DFT results

r2SCAN+rVV10 predicts that AuInTe2 (I-42m) (at a temperature of 300 K) has a median group velocity of heat-carrying phonons along the direction of highest thermal conductivity of 1.1 km s⁻¹ and a median lifetime of the phonons responsible for heat conduction along the easiest heat-flow direction of 15 ps.

r²SCAN predicts that Fe2MgO6S2Sr4 (P-4m2) (at a temperature of 300 K) has a median group velocity of heat-carrying phonons along the direction of highest thermal conductivity of 2.2 km s⁻¹ and a median lifetime of the phonons responsible for heat conduction along the easiest heat-flow direction of 6.8 ps.

r2SCAN+U predicts that MnO4Ta (C2/m) (at a temperature of 300 K) has a median group velocity of heat-carrying phonons along the direction of highest thermal conductivity of 2.8 km s⁻¹ and a median lifetime of the phonons responsible for heat conduction along the easiest heat-flow direction of 8.2 ps.

r²SCAN gives Ca2CuCoN2 (Pmmm) (at 300 K) a median v_g (heat carriers, lowest-κ direction) of 2.0 km s⁻¹ and a median heat-carrier lifetime in the least thermally conductive direction of 16 ps.

r2SCAN+U predicts that paramontroseite vanadium(IV) oxide (at a temperature of 300 K) has a median group velocity of heat-carrying phonons along the direction of highest thermal conductivity of 3.3 km s⁻¹ and a median lifetime of the phonons responsible for heat conduction along the easiest heat-flow direction of 4.7 ps.

r2SCAN+rVV10 gives CaBi2O4 (C2/m) (at 300 K) a median v_g (heat carriers, lowest-κ direction) of 1.5 km s⁻¹ and a median heat-carrier lifetime in the least thermally conductive direction of 22 ps.

r²SCAN predicts that B19 IrW (at a temperature of 300 K) has a median v_g (heat carriers, lowest-κ direction) of 1.3 km s⁻¹ and a median heat-carrier lifetime in the least thermally conductive direction of 37 ps.

r2SCAN+rVV10 gives Br2NbSe2 (C2/m) (at a temperature of 600 K) a median v_g (heat carriers, lowest-κ direction) of 1.2 km s⁻¹ and a median heat-carrier lifetime in the least thermally conductive direction of 21 ps.

r²SCAN gives Cu2Na2O11Si4 (P-1) (at a temperature of 600 K) a median v_g (heat carriers, lowest-κ direction) of 1.5 km s⁻¹ and a median heat-carrier lifetime in the least thermally conductive direction of 0.84 ps.

r2SCAN+rVV10 predicts that Ba3BiCl3O3 (Pnma) (at a temperature of 300 K) has a median group velocity of heat-carrying phonons along the direction of highest thermal conductivity of 1.5 km s⁻¹ and a median lifetime of the phonons responsible for heat conduction along the easiest heat-flow direction of 9.8 ps.

r2SCAN+rVV10 predicts that Cs2CuNbSe4 (Fddd) (at 300 K) has a median v_g (heat carriers, lowest-κ direction) of 0.92 km s⁻¹ and a median heat-carrier lifetime in the least thermally conductive direction of 9.5 ps.

r²SCAN predicts that CdMg4S5 (I-4m2) (at a temperature of 600 K) has a median v_g (heat carriers, lowest-κ direction) of 2.8 km s⁻¹ and a median heat-carrier lifetime in the least thermally conductive direction of 54 ps.

r2SCAN+rVV10 gives BiS2 (C2/m) (at 300 K) a median v_g (heat carriers, lowest-κ direction) of 0.94 km s⁻¹ and a median heat-carrier lifetime in the least thermally conductive direction of 18 ps.

r²SCAN gives CCe2ClN3 (Cmmm) (at a temperature of 300 K) a median v_g (heat carriers, lowest-κ direction) of 1.6 km s⁻¹ and a median heat-carrier lifetime in the least thermally conductive direction of 11 ps.

r2SCAN+rVV10 gives YSiTe3 (P-31m) (at 600 K) a median group velocity of heat-carrying phonons along the direction of highest thermal conductivity of 1.5 km s⁻¹ and a median lifetime of the phonons responsible for heat conduction along the easiest heat-flow direction of 11 ps.

r²SCAN predicts that AsNdOZn (P4/nmm) (at a temperature of 300 K) has a median group velocity of heat-carrying phonons along the direction of highest thermal conductivity of 1.9 km s⁻¹ and a median lifetime of the phonons responsible for heat conduction along the easiest heat-flow direction of 7.9 ps.

r²SCAN gives AuCrSe4 (P2/m) (at a temperature of 600 K) a median group velocity of heat-carrying phonons along the direction of highest thermal conductivity of 1.7 km s⁻¹ and a median lifetime of the phonons responsible for heat conduction along the easiest heat-flow direction of 15 ps.

r2SCAN+rVV10 gives Mo2Se3Te (P-6m2) (at a temperature of 600 K) a median group velocity of heat-carrying phonons along the direction of highest thermal conductivity of 2.2 km s⁻¹ and a median lifetime of the phonons responsible for heat conduction along the easiest heat-flow direction of 14 ps.

r2SCAN+U gives BaCoP2O7 (P-1) (at 600 K) a median group velocity of heat-carrying phonons along the direction of highest thermal conductivity of 1.9 km s⁻¹ and a median lifetime of the phonons responsible for heat conduction along the easiest heat-flow direction of 2.0 ps.

r2SCAN+rVV10 predicts that IrSbSe4 (C2/m) (at 600 K) has a median group velocity of heat-carrying phonons along the direction of highest thermal conductivity of 2.1 km s⁻¹ and a median lifetime of the phonons responsible for heat conduction along the easiest heat-flow direction of 11 ps.

r²SCAN predicts that Dy2O4Sr (Pnma) (at a temperature of 600 K) has a median group velocity of heat-carrying phonons along the direction of highest thermal conductivity of 2.0 km s⁻¹ and a median lifetime of the phonons responsible for heat conduction along the easiest heat-flow direction of 2.4 ps.

r2SCAN+rVV10 predicts that vanadium oxyphosphate (VO(PO4)) (P4/n) (at a temperature of 300 K) has a median group velocity of heat-carrying phonons along the direction of highest thermal conductivity of 2.7 km s⁻¹ and a median lifetime of the phonons responsible for heat conduction along the easiest heat-flow direction of 3.7 ps.

r²SCAN gives CaIrO3-type magnesium metagermanate (at a temperature of 300 K) a median v_g (heat carriers, lowest-κ direction) of 3.3 km s⁻¹ and a median heat-carrier lifetime in the least thermally conductive direction of 2.9 ps.

r²SCAN gives Ca2ZnO3 (Cmc21) (at 600 K) a median v_g (heat carriers, lowest-κ direction) of 2.3 km s⁻¹ and a median heat-carrier lifetime in the least thermally conductive direction of 4.0 ps.

r²SCAN predicts that KCuSe (P63/mmc) (at 300 K) has a median v_g (heat carriers, lowest-κ direction) of 1.6 km s⁻¹ and a median heat-carrier lifetime in the least thermally conductive direction of 8.9 ps.

r2SCAN+rVV10 predicts that BaMnTe3Zn (Cmcm) (at a temperature of 300 K) has a median group velocity of heat-carrying phonons along the direction of highest thermal conductivity of 1.2 km s⁻¹ and a median lifetime of the phonons responsible for heat conduction along the easiest heat-flow direction of 3.7 ps.

r²SCAN gives In3S6Y (P21/m) (at a temperature of 300 K) a median group velocity of heat-carrying phonons along the direction of highest thermal conductivity of 1.6 km s⁻¹ and a median lifetime of the phonons responsible for heat conduction along the easiest heat-flow direction of 5.0 ps.